Compound & Symmetry & System & Method & Remark & Result \\
\hline
TiCrSi3C5 & P3m1 & - & DFT (PBEsol) & - & frequency of the lowest Γ-point optical mode (negative values denote imaginary frequencies) 80.93 cm^-1 \\
Ba4H4ICl3 & I4mm & - & DFT (PBEsol) & - & frequency of the lowest Γ-point optical mode (negative values denote imaginary frequencies) 61.97 cm^-1; mean electronic dielectric constant ε_∞ 4.037; long-wavelength index of refraction (isotropic average) 2.009; n_e − n_o -0.018 \\
As2Se3 & P-3m1 & - & rev-vdW-DF2 & - & frequency of the lowest Γ-point optical mode (negative values denote imaginary frequencies) 64.55 cm^-1 \\
AuAlTe2 & I-42d & - & DFT (PBEsol) & - & frequency of the lowest Γ-point optical mode (negative values denote imaginary frequencies) 22.74 cm^-1 \\
AlWN3 & P21/m & - & DFT (PBEsol) & - & frequency of the lowest Γ-point optical mode (negative values denote imaginary frequencies) 74.67 cm^-1; mean electronic dielectric constant ε_∞ 7.104; long-wavelength index of refraction (isotropic average) 2.665 \\
Rb2TeBr4I2 & C2/m & using the K2TeBr4I2 cell parameters & DFT (r2SCAN) & - & frequency of the lowest Γ-point optical mode (negative values denote imaginary frequencies) 23.94 cm^-1; mean electronic dielectric constant ε_∞ 4.234; long-wavelength index of refraction (isotropic average) 2.058 \\
Lu3NbO7 & Cmcm & - & DFT (PBEsol) & - & frequency of the lowest Γ-point optical mode (negative values denote imaginary frequencies) -94.29 cm^-1; mean electronic dielectric constant ε_∞ 5.173; long-wavelength index of refraction (isotropic average) 2.275 \\
BaCdCuAs2 & I-4m2 & - & PET-OMAD-S (machine-learned potential) & - & frequency of the lowest Γ-point optical mode (negative values denote imaginary frequencies) 44.54 cm^-1 \\
WMo2Ni & I4/mmm & - & DFT (PBEsol) & - & frequency of the lowest Γ-point optical mode (negative values denote imaginary frequencies) 133.1 cm^-1 \\
NbRh2 & Cmmm & - & DFT (PBEsol) & - & frequency of the lowest Γ-point optical mode (negative values denote imaginary frequencies) 106.0 cm^-1 \\
β-Sn & I41/amd & +1% [001] uniaxial strain & DFT-LDA & - & frequency of the lowest Γ-point optical mode (negative values denote imaginary frequencies) 49.25 cm^-1 \\
VZn3Cu2 & P4/mmm & - & PET-MAD-S 1.6 (machine-learned potential) & - & frequency of the lowest Γ-point optical mode (negative values denote imaginary frequencies) 94.00 cm^-1 \\
LaPdGe2Si & I4mm & - & DFT (PBEsol) & - & frequency of the lowest Γ-point optical mode (negative values denote imaginary frequencies) 98.83 cm^-1 \\
TiNbSi2As2 & P4mm & - & DFT (PBEsol) & - & frequency of the lowest Γ-point optical mode (negative values denote imaginary frequencies) 124.1 cm^-1 \\
SrGa2O4 & Pnma & using the SrAl2O4 cell parameters & MACE-MPA-0 (machine-learned potential) & - & frequency of the lowest Γ-point optical mode (negative values denote imaginary frequencies) 93.30 cm^-1 \\
Pb3SiO6 & R-3 & - & AM05 & - & frequency of the lowest Γ-point optical mode (negative values denote imaginary frequencies) 83.20 cm^-1 \\
HfTi2Te6 & P-31m & - & rVV10 & - & frequency of the lowest Γ-point optical mode (negative values denote imaginary frequencies) 64.70 cm^-1 \\
VGaRu2 & P4/mmm & - & HSE12s & - & frequency of the lowest Γ-point optical mode (negative values denote imaginary frequencies) 149.7 cm^-1 \\
MnZn2CoSe4 & P-42m & +1.5% [001] uniaxial strain & MACE-MPA-0 (machine-learned potential) & doubtful: it relaxed to a cell whose proportions differ from the given one's by over 8% & frequency of the lowest Γ-point optical mode (negative values denote imaginary frequencies) 54.62 cm^-1 \\
YAgSSe & P21 & - & r2SCAN+D3(BJ)-ATM & - & frequency of the lowest Γ-point optical mode (negative values denote imaginary frequencies) 36.94 cm^-1; mean electronic dielectric constant ε_∞ 7.476; long-wavelength index of refraction (isotropic average) 2.734 \\
Sc6SiGeC2 & Fm-3m & +1.6% biaxial strain in the (001) plane & DFT-LDA & - & frequency of the lowest Γ-point optical mode (negative values denote imaginary frequencies) 80.81 cm^-1 \\
RuAu3 & Pm-3m & using the RuPt3 cell parameters & BEEF-vdW & - & frequency of the lowest Γ-point optical mode (negative values denote imaginary frequencies) 113.0 cm^-1 \\
KTiF5 & Immm & - & SevenNet-0 (machine-learned potential) & - & frequency of the lowest Γ-point optical mode (negative values denote imaginary frequencies) -52.98 cm^-1 \\
CdBe3S3Se & Pmm2 & - & DFT (PBEsol) & - & frequency of the lowest Γ-point optical mode (negative values denote imaginary frequencies) 65.34 cm^-1 \\